BaLa$_{2}$WO$_{7}$ [P2$_{1}$/c] | r2SCAN meta-GGA | energy above hull 0.0 meV/atom | cohesive energy 6.71 eV/atom | density 7.30 g/cm³ | formation energy with spin-orbit coupling -3.276 eV/atom
CeUVO$_{6}$ [P-31c] | r2SCAN+U | energy above hull 147 meV/atom | density 6.75 g/cm³
Ba$_{4}$NiTa$_{10}$O$_{30}$ [C2] | r2SCAN+U | energy above hull 25 meV/atom | density 7.95 g/cm³ | formation energy with spin-orbit coupling -3.236 eV/atom
C$_{10}$H$_{16}$O$_{4}$ [P-1] | r2SCAN+rVV10 | energy above hull 154 meV/atom | cohesive energy 4.55 eV/atom | density 1.50 g/cm³
double perovskite lanthanum zinc titanate | r2SCAN meta-GGA | energy above hull 0.0 meV/atom | cohesive energy 6.38 eV/atom | density 6.54 g/cm³
Rb$_{2}$Tm$_{2}$NpSe$_{6}$ [C2/m] | r2SCAN+rVV10 (remark: 4f levels left out) | energy above hull 8 meV/atom | density 5.77 g/cm³ | net moment without 4f moments 0.00 μB per formula unit
KB5O7(OH)2·H2O [P21/c] | r2SCAN+rVV10 | energy above hull 0.0 meV/atom | cohesive energy 5.69 eV/atom | density 2.20 g/cm³
Hf$_{2}$CoRhAs$_{2}$ [Pm] | r2SCAN meta-GGA | energy above hull 16 meV/atom | cohesive energy 5.70 eV/atom | density 10.74 g/cm³ | formation energy with spin-orbit coupling -0.928 eV/atom
AgN2HO6 [C2/c, No. 15] | r2SCAN+rVV10 | energy above hull 33 meV/atom | cohesive energy 3.61 eV/atom | density 3.48 g/cm³
TlTa$_{3}$O$_{6}$(SeO$_{3}$)$_{2}$ [P-3m1] | r2SCAN meta-GGA | energy above hull 0.0 meV/atom | cohesive energy 5.80 eV/atom | density 6.71 g/cm³ | formation energy with spin-orbit coupling -2.164 eV/atom
C18H12Cl2MnN6 [P-1] | r2SCAN+rVV10 | energy above hull 221 meV/atom | cohesive energy 5.26 eV/atom | density 1.69 g/cm³
CmMnPO [P4/nmm] | r2SCAN meta-GGA | energy above hull 0.0 meV/atom | cohesive energy 5.40 eV/atom | density 8.58 g/cm³ | net moment 0.00 μB per formula unit | formation energy with spin-orbit coupling -2.075 eV/atom
NiPdTeO$_{6}$ [P4$_{2}$nm] | r2SCAN+U | energy above hull 0.0 meV/atom | density 6.69 g/cm³ | formation energy with spin-orbit coupling -1.005 eV/atom
CsTiI$_{3}$ [C2/c] | r2SCAN+U+rVV10 | energy above hull 0.0 meV/atom | density 4.68 g/cm³ | formation energy with spin-orbit coupling -1.349 eV/atom
SrPdNpS$_{3}$ [P2$_{1}$/m] | r2SCAN meta-GGA | energy above hull 68 meV/atom | cohesive energy 4.94 eV/atom | density 6.19 g/cm³ | formation energy with spin-orbit coupling -1.748 eV/atom
MgNiFe4O8 [R3m, No. 160] | r2SCAN+U | energy above hull 32 meV/atom | density 4.84 g/cm³